| formula | symmetry | case | method | remark | result |
|---|---|---|---|---|---|
| BaCaSnO4 | Cmcm | - | optB88-vdW | doubtful: it includes the strain energy of another functional's geometry | heat of formation -2.61 eV/atom |
| Er5Pt2Tl4 (100) surface | Pbam | - | r2SCAN meta-GGA | - | E_vac − EF 3.57 eV |
| WMo4Si3 | I4/mcm | - | r2SCAN meta-GGA | - | bandgap calculated with spin–orbit coupling (SOC) 0.00 eV |
| TaIr3 | R-3m | - | MS1 | doubtful: it includes the strain energy of another functional's geometry | heat of formation -0.70 eV/atom |
| monoclinic HfO2 | P21/c | Au dopant on a Hf site (Au_{Hf}) | r2SCAN with HSE06 band edges | - | ZPL energy for hole capture by the -2 charge state 3.26 eV; lattice relaxation energy for hole capture by the -2 charge state 1.07 eV; mean phonon energy Eph for capture of a hole by the -2 charge state 61 meV; lower bound to the Huang-Rhys S factor for hole capture at a centre in charge state -2 17.6; ΔEb (classical, nonradiative hole capture, q = -2) 1.11 eV; Eem (radiative h⁺ capture, initial charge -2) 2.18 eV |
| C12H18O2 | P-1 | - | r2SCAN + spin-orbit coupling | - | r²SCAN bandgap including SOC 3.44 eV |
| ordered Ga0.25Al0.75Sb | P-43m | - | r2SCAN meta-GGA | - | dE_g/dT at 300 K -0.29 meV/K; band gap ZPR -45 meV; total bandgap shift (zero-point + thermal) at 300 K -108 meV; ΔEg (0 K → 300 K) -63 meV; average electronic dielectric constant 11.20 |
| BaSrMg | Imma | on the lattice of BaCaMg | HSE12s | - | calculated E_gap 0.00 eV |
| Fe2Pt3Ni | P4/mmm | - | EAM (force field) | - | G_VRH 55.81 GPa; Young's modulus (Voigt–Reuss–Hill average) 153.9 GPa; elastic stiffness coefficient c11 313.3 GPa; elastic stiffness coefficient c12 148.4 GPa; elastic stiffness coefficient c13 195.1 GPa; elastic stiffness coefficient c33 223.4 GPa |
| Y4SiPTe2 | Imma | - | DFT-LDA | - | N(E) within ~0.4 eV of EF 0.259 states/eV per atom |
| Ca2Pt3GaGe4 | P-4m2 | - | r2SCAN meta-GGA | - | interband part of Im ε(ω) at a photon energy of 0.5 eV 73; interband part of Im ε(ω) at a photon energy of 0.75 eV 41; interband part of Im ε(ω) at a photon energy of 1 eV 24; interband part of Im ε(ω) at a photon energy of 1.25 eV 15; interband part of Im ε(ω) at a photon energy of 1.5 eV 19; interband part of Im ε(ω) at a photon energy of 2 eV 13 |
| MgS2 | Pa-3 | - | r2SCAN0 | - | calculated E_gap 4.63 eV |
| ScZrRuPd | F-43m | - | r2SCAN meta-GGA | - | intensity reflection coefficient at 450 nm 42 %; intensity reflection coefficient at 550 nm 46 %; intensity reflection coefficient at 633 nm 48 %; intensity reflection coefficient at 650 nm 51 % |
| TaNbZnNi | P4mm | - | rSCAN | - | heat of formation -0.12 eV/atom |
| amorphous Sn0.41Zn0.34Ga0.25O1.535 | - | - | r2SCAN+rVV10 | a learned potential made the glass | material density 6.079 g/cm^3; modulus of elasticity 116.614 GPa; average cation coordination number 5.092; average bond distance 2.008 Å; ΔEf -1.769 eV/atom |
| TaPtS2Se2 | P2/m | at 4 GPa | rev-vdW-DF2 | - | calculated E_gap 0.00 eV |
| cubic Si (111)/rhombohedral MoS2 (0001) interface, coincidence cell 2 | - | - | r2SCAN+rVV10 with HSE06 band edges | - | VBO (Si relative to MoS2) 0.314 eV; CBO (Si relative to MoS2) 0.0188 eV |
| Lu(OH)2Br | P21/m | - | r2SCAN + spin-orbit coupling | - | valence-band spin splitting Δv 0.00 meV; linear-in-k valence-band spin-splitting parameter 0.00 eV Å; conduction-band spin splitting 0.00 meV; conduction band spin splitting parameter αc 0.00 eV Å |
| SrAu3Zn2 | P6/mmm | - | r2SCAN meta-GGA | - | plasma frequency 6.55 eV; Fermi velocity vF (rms) 10.3 ×10⁵ m/s; ρ0λ product 12.5 ×10⁻¹⁶ Ω m²; ħω_p,min 5.43 eV; largest principal value of ωp 8.34 eV; electrical resistivity times electron mean free path (ρ·λ) for transport along the best axis 8.25 ×10⁻¹⁶ Ω m² |
| kyawthuite (BiSbO4) | C2/c | antisite Sb on the Bi sublattice (Sb_{Bi}), in the growth that favours it most | r2SCAN with HSE06 band edges | - | defect formation energy at the valence band maximum (q = 0) -0.04 eV |
| Sc2ZrNiAu2Al3 | Amm2 | - | r2SCAN meta-GGA | - | mean net atomic charge of Sc from Bader analysis 1.62 e; mean net atomic charge of Zr from Bader analysis 1.60 e; mean net atomic charge of Ni from Bader analysis -3.14 e; mean net atomic charge of Au from Bader analysis -2.64 e; mean net atomic charge of Al from Bader analysis 1.19 e |
| NpCl2F | Cm | - | r2SCAN+rVV10 | - | total magnetic moment per atom 1.00 μB/atom |
| Ba3LaInO6 | R-3c | at 300 K | r2SCAN meta-GGA | - | lattice thermal conductivity 3.4 W/m-K; isotopically pure κph 3.4 W/m-K; lattice thermal conductivity of a polycrystal with 100 nm grains 2.6 W/m-K; lattice heat diffusivity 1.7 mm²/s; volumetric heat capacity at constant volume 2.07 MJ/(m³ K); heat-capacity-weighted anharmonic phonon linewidth as a percentage of frequency 3.1 |
| TiFe6Ga | P4/mmm | - | r2SCAN meta-GGA | - | bandwidth of hyperbolic dispersion 0.00 eV; absorptive part ε2 of the interband dielectric function averaged from 800 to 2500 nm 47 |
| Cu2CdSiSSe3 | Cm | Cl dopant on a S site (Cl_{S}), 1 in 4 | DFT (PBEsol) | - | substitution energy E_sub 1.37 eV |
| KLuZnS3 | Cmcm | - | r2SCAN meta-GGA | - | magnitude of the Lu quadrupole coupling constant 999 MHz; Lu NQR frequency ν_NQR (highest line) 212 MHz; zinc electric field gradient (Vzz) -4.29 ×10²¹ V/m²; quadrupole asymmetry parameter for zinc 0.23; magnitude of the Zn quadrupole coupling constant 12.7 MHz; Zn NQR frequency ν_NQR (highest line) 3.76 MHz |
| Hf2Rh5P | Pbam | - | r2SCAN meta-GGA | - | average QTAIM atomic volume of Hf 11.6 Å3; average QTAIM atomic volume of Rh 16.2 Å3; average QTAIM atomic volume of P 13.9 Å3 |
| BaZrGe3O9 | P-6c2 | - | r2SCAN meta-GGA | signs depend on the cell's orientation | lattice contribution to the linear electro-optic coefficient r22 -0.97 pm/V |
| FeGa3 | P42/mnm | - | PBEsol+DMFT at 600 K with a fixed double counting, paramagnetic | - | gap in the paramagnetic DMFT spectral function 0.4 eV; largest single-axis instantaneous local moment from dynamical mean-field theory 1.68 Bohr magnetons; max. long-lived local moment mz (DMFT, PM phase) 0.00 Bohr magnetons |
| Zr3TiC2Sb2 | P3m1 | - | r2SCAN meta-GGA | - | mean net atomic charge of Zr from Bader analysis 1.64 e; mean net atomic charge of Ti from Bader analysis 1.52 e; mean net atomic charge of C from Bader analysis -2.17 e; mean net atomic charge of Sb from Bader analysis -1.04 e |
| RuO(SO4) | C2/c | - | r2SCAN and HSE06 | - | wavenumber ν̃ of the most intense IR line 615 1/cm; IR intensity of the most intense mode 9919 km/mol; infrared intensity sum 21472 km/mol; highest longitudinal-optic (LO) polar mode frequency 1210 1/cm |
| AlBP2 | R3m | +2% uniaxial strain along [0001] | r2SCANh | - | calculated Eg^dir 2.466 eV; total energy per atom referenced to zero strain 5.383 meV atom⁻¹; longitudinal stress in uniaxial tension (+) or compression (−) 5.402 GPa |